r2SCAN+rVV10 gives Mn4FeGa (C2/m) a volume of the conventional unit cell (Z = 2) of 157.3 Å³ and a volume per atom of 13.11 Å³.